compound, symmetry, case, theory, energy difference ΔE with respect to the unstrained lattice [meV atom⁻¹], axial stress under uniaxial loading (tensile positive) [GPa]
Pt7Al, No. 225, +2% uniaxial strain along [111], GFN1-xTB (tight binding), 0.855, 1.192